{"formula": "Y₂SrTe₄", "sg": "P2/m", "xc": "PET-OMAD-S (machine-learned potential)", "unit cell volume (Z = 1) [Å³]": 247.6, "volume per atom [Å³]": 35.38}
{"formula": "GaAuSe₂", "sg": "I-42d", "xc": "r²SCAN", "unit cell volume [Å³]": 392.6, "number of atoms in the cell": 16}
{"formula": "NiAg4", "sg": "I4/mmm", "xc": "GGA-PBEsol", "unit cell volume (Z = 2) [Å³]": 153.2, "volume per atom [Å³]": 15.32}
{"formula": "Nd2Ru2O7", "sg": "Fd-3m", "xc": "r²SCAN", "unit cell volume (Z = 8) [Å³]": 1118, "volume per atom [Å³]": 12.70}
{"formula": "RuLiF₆", "sg": "P312", "xc": "HSE", "unit cell volume (8 atoms) [Å³]": 98.91}
{"formula": "ZrSi₂C₃", "sg": "P3m1", "xc": "optB88-vdW", "unit cell volume (12 atoms) [Å³]": 149.2}
{"formula": "Ga₂SeS", "sg": "R3m", "xc": "PBE+D3(BJ)", "unit cell volume (hexagonal axes) [Å³]": 277.2, "number of formula units Z": 3, "volume per atom [Å³]": 23.10}
{"formula": "AgNaI₂", "sg": "P4/mmm", "xc": "r²SCAN", "unit cell volume (Z = 1) [Å³]": 122.8}
{"formula": "Mo₂WN₃", "sg": "P-6m2", "xc": "PET-MAD-S 1.6 (machine-learned potential)", "unit cell volume [Å³]": 120.0, "number of formula units Z": 2}
{"formula": "Al₅Co₂", "sg": "R-3m", "xc": "MACE-MPA-0 (machine-learned potential)", "unit cell volume (hexagonal axes, 21 atoms) [Å³]": 292.1}
{"formula": "zinc-blende gallium mononitride", "sg": "F-43m", "xc": "revPBE", "unit cell volume (Z = 4) [Å³]": 98.77}
{"formula": "GaSn2Bi", "sg": "I-42d", "xc": "r2SCAN+rVV10", "unit cell volume [Å³]": 532.3, "number of formula units Z": 4}
{"formula": "Tl₃TeCl", "sg": "C2/m", "xc": "rVV10", "unit cell volume (Z = 4) [Å³]": 714.9}
{"formula": "iridium monoboride (IrB)", "sg": "Pnma", "xc": "PET-MAD-S 1.6 (machine-learned potential)", "unit cell volume (8 atoms) [Å³]": 92.18}
{"formula": "ReMoS₄", "sg": "Cm", "xc": "PBE+D3(BJ)", "unit cell volume (12 atoms) [Å³]": 204.0}
{"formula": "Rh₄YB₄", "sg": "P4₂/n", "xc": "r²SCAN", "unit cell volume (Z = 2) [Å³]": 222.7, "volume per atom [Å³]": 12.37}
{"formula": "NbKS₃", "sg": "R3m", "xc": "r²SCAN", "unit cell volume (hexagonal axes, Z = 3) [Å³]": 358.0, "volume per atom [Å³]": 23.87}
{"formula": "VTaZr₂Ge₂", "sg": "Immm", "xc": "r²SCAN", "unit cell volume [Å³]": 212.2, "number of atoms in the cell": 12}
{"formula": "P", "sg": "Amm2", "xc": "r2SCAN+D4", "unit cell volume [Å³]": 256.4, "number of atoms in the cell": 12, "volume per atom [Å³]": 21.36}
{"formula": "SnTi₂Zn₂O₈", "sg": "C2/m", "xc": "SevenNet-0 (machine-learned potential)", "unit cell volume (26 atoms) [Å³]": 312.9}
{"formula": "Be₂Hg₂SeTe₃", "sg": "P3m1", "xc": "r2SCAN-L", "unit cell volume [Å³]": 220.9, "number of formula units Z": 1}
{"formula": "NbTaAu₂Ag₄Se₈", "sg": "P-4m2", "xc": "r²SCAN", "unit cell volume [Å³]": 468.9, "number of formula units Z": 1, "volume per atom [Å³]": 29.31}
{"formula": "Cu2PtNiAl4", "sg": "Imma", "xc": "MACE-MPA-0 (machine-learned potential)", "unit cell volume (32 atoms) [Å³]": 422.6, "volume per atom [Å³]": 13.21}
{"formula": "SnSiC₂", "sg": "P-3m1", "xc": "rev-vdW-DF2", "unit cell volume [Å³]": 109.7, "number of formula units Z": 2}
{"formula": "Mg2Sb3As", "sg": "C2", "xc": "HSEsol+SOC", "unit cell volume [Å³]": 339.5, "number of atoms in the cell": 12, "volume per atom [Å³]": 28.30}
{"formula": "IrTi₂Ge₂", "sg": "P4/mbm", "xc": "MACE-MPA-0 (machine-learned potential)", "unit cell volume (10 atoms) [Å³]": 154.3}
{"formula": "perite BiPbO₂Cl", "xc": "r2SCAN+D4", "unit cell volume (Z = 4) [Å³]": 389.0}
{"formula": "cubic cadmium monosulfide", "sg": "F-43m", "xc": "GGA-PBE", "unit cell volume (Z = 4) [Å³]": 207.1}
{"formula": "BiLaTe₃", "sg": "R3m", "xc": "rev-vdW-DF2", "unit cell volume (hexagonal axes) [Å³]": 549.5, "number of formula units Z": 3}
{"formula": "rock-salt yttrium monoselenide", "sg": "Fm-3m", "xc": "r²SCAN", "unit cell volume [Å³]": 191.1, "number of formula units Z": 4}
{"formula": "RbKMg6Cd2P6", "sg": "Fmm2", "xc": "mBEEF", "unit cell volume [Å³]": 1554, "number of formula units Z": 4, "volume per atom [Å³]": 24.29}
{"formula": "W₃Ti", "sg": "P2/m", "xc": "SevenNet-0 (machine-learned potential)", "unit cell volume (Z = 1) [Å³]": 64.39}